Simulation summary

At the DFT-r2SCAN level, C36 TiCo2 shows a bulk modulus of 172 GPa.

According to DFT-r2SCAN, the (001) surface of CaPd2Si2 (I4/mmm) (ending in Ca over Si and, on the other side, ending in Si over 2 Pd) has a mean surface energy of 1.34 J/m² and a mean tensile surface stress averaged over directions of -0.1 N/m.

At the DFT-r2SCAN level, La2CoRhN (P4/mmm) shows an interband ε2 (3 eV) of 11 and an interband ε2 (5 eV) of 7.9.

According to r2SCAN+rVV10, vacancy-ordered double perovskite rubidium hexabromopalladate(IV) has an elastic constant (C11) of 27.4 GPa, an elastic constant (C12) of 14.5 GPa and an elastic constant (C44) of 12.5 GPa.

According to r2SCAN+rVV10, orthorhombic Y5Sn2Sb2 (Cmce) (remark: metallic, and in good metals electrons carry most of the heat) has a bulk over shear modulus of 1.92, a longitudinal sound speed of 4.30 km/s, a transverse sound speed of 2.38 km/s, a mean sound speed of 2.65 km/s, a Debye temperature of 260 K and a minimum lattice thermal conductivity of 0.54 W/(m K).

According to r2SCAN+rVV10, La6Sn2AsTe3 (C2/m) has a band centre from the Fermi level (filled shells, Te 5s) of -11.79 eV, an electrons per atom (filled shells, Te 5p) of 4.5 and a band centre from the Fermi level (filled shells, Te 5p) of -3.53 eV.

At the PET-OMat-S (machine-learned potential) level, trigonal PbGe3C2 (P3m1) shows an energy of formation of 0.8 eV per atom.

At the DFT-r2SCAN level, trigonal MgInIO6 (P-31c) shows a hole mass (in the ab plane) of 14 m_e and a hole mass (along c) of 3.4 m_e.

According to DFT-r2SCAN, Sr2LaCu2GaO7 (Ima2) has an energy of formation of -2.3 eV per atom.

At the r2SCAN+U level, orthorhombic ZnGa2O4 (zinc gallium oxide) (Imma) shows a lattice thermal conductivity along a at 300 K by the Boltzmann equation in r2SCAN+U of 20.24 W/(m K), a lattice thermal conductivity along b at 300 K by the Boltzmann equation in r2SCAN+U of 20.34 W/(m K), a lattice thermal conductivity along c at 300 K by the Boltzmann equation in r2SCAN+U of 18.84 W/(m K), a lattice thermal conductivity in its best direction at 300 K by the Boltzmann equation in r2SCAN+U of 20.34 W/(m K), a free path beyond which half of the heat is carried at 300 K by the Boltzmann equation in r2SCAN+U of 185.3 nm and a mean lattice thermal conductivity with one isotope of each element at 300 K by the Boltzmann equation in r2SCAN+U of 20.15 W/(m K). When ZnGa2O4 (spinel, Fd-3m) is measured, the thermal conductivity is 22.1 W/(m K) (single crystal, 298 K) and the thermal conductivity is 22.13 W/(m K) (single crystal, 298 K).

At the DFT-r2SCAN level, the hexagonal SrGaSn (10-12) surface (P6_3/mmc) shows a work function of 3.7 eV.

According to DFT-r2SCAN, orthorhombic Ti2AuZn6 (Cmmm) has a calculated band gap with spin-orbit coupling of 0.00 eV.

At the PET-OMat-S (machine-learned potential) level, orthorhombic Ba2Cd6BiSb (Amm2) shows a bulk modulus of 35 GPa.

At the DFT-r2SCAN level, Ba2MgTaO6 (Fm-3m) shows an interband ε2 (3 eV) of 0.08 and an interband ε2 (5 eV) of 0.28.

At the DFT-r2SCAN level, hexagonal TiCuSn (P6_3/mmc) shows a states at the Fermi level of 0.36 per eV per atom.

At the r2SCAN+rVV10 level, BaSrNiGe (R3m) shows a field gradient Vzz (Ge) of 1.31 ×10²¹ V/m², a field gradient's asymmetry (Ge) of 0.00, a quadrupole coupling size (Ge) of 6.22 MHz and a highest NQR line (Ge) of 1.04 MHz.

At the r2SCAN+rVV10 with HSE06 band edges level, a Hf3Ge2(100) contact on Cu2CdSiSe4(010) (remark: this method failed a lab check: a barrier's change between two metals on one substrate) shows an electron barrier of 0.47 eV and a hole barrier of 1.11 eV.

According to DFT-r2SCAN, cubic TiCoCuIn (F-43m) (remark: without LO-TO splitting) has a top optical phonon of 233 cm⁻¹.

At the DFT-r2SCAN level, BiPdSbO6 (P-31c) shows a vibrational free energy (50 K) of 67 meV/atom, a vibrational free energy (100 K) of 65 meV/atom, a vibrational free energy (200 K) of 55 meV/atom, a vibrational free energy (298 K) of 38 meV/atom, a vibrational free energy (600 K) of -51 meV/atom and a vibrational free energy (1000 K) of -223 meV/atom.

According to r2SCAN+rVV10 with HSE06 band edges, a Zr5Si3(0001) contact on rhombohedral Al2O3(0001) (remark: this method failed a lab check: a barrier's change between two metals on one substrate) has an electron barrier of 3.63 eV and a hole barrier of 4.57 eV.

At the r2SCAN shifted to the HSE06 gap level, 54R-zinc monosulfide shows an onset of direct absorption at 1 per μm of 3.41 eV, a calculated onset above band gap of 0.02 eV, an onset of direct absorption at 10 per μm of 4.57 eV, a direct absorption at 589 nm of 0.00 per μm and an efficiency of an ideal solar cell 0.5 μm thick by direct absorption of 1.6 %.

According to r2SCAN with HSE06 band edges, Al_Be in tetragonal Cu2BeSnS4 (I-42m) (in the growth limit that most favours this defect) (remark: further charges may be stable) has a formation energy with Fermi level in mid gap of 0.34 eV.

At the r2SCAN+rVV10 level, C13H6F4I2N2S (P-1) shows an energy of formation of -0.2 eV per atom.

According to DFT-r2SCAN, the orthorhombic ScTi5N3 (001) surface (Imma) has a work function of 3.2 eV.

At the DFT (LDA) level, TaNb4Mo (Cmmm) (-2% uniaxial strain along [100]) shows a calculated band gap of 0.0 eV.

At the r2SCAN + SOC level, holes in orthorhombic CaZrO3 (Pnma) shows a Seebeck coefficient at 900 K (doping 1e+18 per cm³) of 916 μV/K, a Seebeck coefficient at 900 K (doping 1e+19 per cm³) of 718 μV/K, a Seebeck coefficient at 900 K (doping 1e+20 per cm³) of 520 μV/K and a Seebeck coefficient at 900 K (doping 1e+21 per cm³) of 324 μV/K.

At the G0W0@r2SCAN level, orthorhombic Cu5Te4 (Amm2) (start: r²SCAN) shows a lifetime of electrons at 2 eV by G0W0 of 16.3 fs, an inelastic mean free path of electrons at 2 eV by G0W0 of 10.2 nm, a lifetime of holes at 2 eV by G0W0 of 4.3 fs, an inelastic mean free path of holes at 2 eV by G0W0 of 0.7 nm and an inelastic mean free path of electrons at 5 eV by G0W0 of 1.3 nm.

According to DFT-PBEsol, tetragonal Cd2B2SiO7 (P-42_1m) has a calculated smallest direct gap of 3.181 eV.

At the HISS level, Si_Ga (site 4 of 7) in trigonal Ga7AlN6As2 (P3m1) (1 of 21 replaced) shows a density of states within about 0.4 eV of the Fermi level of 0.086 states/eV per atom.

At the r2SCAN with HSE06 band edges level, Cr_Ba in orthorhombic Ba2Sn (Pnma) (4c position, (x, y, z) = (0.15, 0.25, 0.58)) (remark: further charges may be stable) shows a unpaired electrons (charge 0) of 4 and a unpaired electrons (charge -1) of 5.

At the r2SCAN+rVV10 with HSE06 band edges level, AgAlTe2(101) covered by BaF2(111), lattice match 2 shows a valence offset (film less substrate) of -4.59 eV and a conduction offset (film less substrate) of 2.28 eV.

According to r2SCAN+rVV10, orthorhombic K2AgSb (Cmcm) (at a temperature of 300 K) has a lattice thermal conductivity (a) of 0.99 W/(m K), a lattice thermal conductivity (b) of 0.99 W/(m K) and a lattice thermal conductivity (c) of 1.3 W/(m K).